Compound & Symmetry & Method & Result \\
\hline
inverse perovskite Sr$_{3}$GeO & Pnma, no. 62 & r2SCAN+rVV10 & cell volume V (Z = 4) 508.4 Å³ \\
ZnRu$_{2}$V & P4/mmm, no. 123 & HSE03 & cell volume V (Z = 1) 53.01 Å³ \\
Ga$_{12}$Zr & Fm-3m, no. 225 & TM & cell volume V 1125 Å³; number of atoms in the cell 52; volume per atom 21.63 Å³ \\
C$_{8}$H$_{10}$CdK$_{2}$N$_{2}$ & C2/c, no. 15 & r2SCAN+rVV10 & cell volume V 1236 Å³; number of atoms in the cell 92 \\
Zn$_{4}$PbS$_{3}$Se$_{2}$ & I-4m2, no. 119 & r²SCAN & cell volume V (20 atoms) 465.5 Å³ \\
Pd$_{2}$Hf & Fddd, no. 70 & GGA-PBEsol & cell volume V (Z = 8) 393.2 Å³ \\
Hf$_{2}$TaN$_{3}$ & P-6m2, no. 187 & PET-MAD-S 1.6 (machine-learned potential) & cell volume V (Z = 1) 68.11 Å³ \\
GaYSe$_{3}$ & R3m, no. 160 & MACE-MPA-0+D3(BJ) (machine-learned potential) & cell volume V (hexagonal axes, 15 atoms) 394.7 Å³ \\
FeB-type ThSi & - & BEEF-vdW & cell volume V (Z = 4) 194.1 Å³ \\
Al$_{3}$Mo & Fmmm, no. 69 & PET-OMat-S (machine-learned potential) & cell volume V (16 atoms) 243.1 Å³ \\
SnS$_{3}$ & P2$_{1}$/m, no. 11 & r2SCAN+rVV10 & cell volume V 503.2 Å³; number of formula units Z 4 \\
Ba2SnPbRh2Ge4 & Amm2 & WC & cell volume V (Z = 2) 463.3 Å³; volume per atom 23.16 Å³ \\
OsNb$_{2}$ & P-3m1, no. 164 & MACE-MPA-0 (machine-learned potential) & cell volume V 50.01 Å³; number of formula units Z 1 \\
AuAg$_{2}$Ba$_{8}$ & C2/m, no. 12 & r²SCAN & cell volume V (22 atoms) 1147 Å³; volume per atom 52.12 Å³ \\
Nb$_{3}$Ti & Cmcm, no. 63 & r²SCAN & cell volume V (16 atoms) 284.8 Å³ \\
AlMgSr$_{2}$N$_{3}$ & P1, no. 1 & r²SCAN & cell volume V (14 atoms) 217.3 Å³ \\
Ca$_{2}$PN$_{3}$ & Cmc2$_{1}$, no. 36 & r²SCAN & cell volume V (24 atoms) 330.0 Å³ \\
Ge$_{2}$ZrTiO$_{6}$ & Pm, no. 6 & GGA-PBEsol & cell volume V 131.7 Å³; number of atoms in the cell 10 \\
ZrSSe & I2$_{1}$2$_{1}$2$_{1}$, no. 24 & GGA-PBE & cell volume V (Z = 4) 420.6 Å³ \\
KPuO$_{5}$C & P6$_{3}$/mmc, no. 194 & r²SCAN & cell volume V (Z = 2) 223.2 Å³; volume per atom 13.95 Å³ \\
WSiC$_{2}$ & P-4m2, no. 115 & GGA-PBE & cell volume V 47.91 Å³; number of formula units Z 1 \\
RhTlF$_{6}$ & R-3, no. 148 & r2SCAN+SOC & cell volume V (hexagonal axes, Z = 3) 324.4 Å³; volume per atom 13.52 Å³ \\
Sr$_{3}$GeSe & P3m1, no. 156 & GGA-PBE & cell volume V 180.7 Å³; number of formula units Z 1; volume per atom 36.14 Å³ \\
Al$_{2}$CdSiO$_{6}$ & P-3m1, no. 164 & PBE+D3(BJ) & cell volume V 108.9 Å³; number of formula units Z 1 \\